DFT results

YScNi<sub>2</sub>Sb<sub>2</sub> (Pm, #6) | r2SCAN shifted to the HSE06 gap + SOC | refractive index at 589 nm nearly normal to the ab plane: 4.29 | n (λ = 589 nm, E at 7° to a): 4.37 | n (E ∥ b, λ = 589 nm): 4.37
SrBiAs (Cmcm) | r2SCAN+rVV10 | spectral width of the indefinite-permittivity range: 2.12 eV | mean interband ε″ (800–2500 nm): 22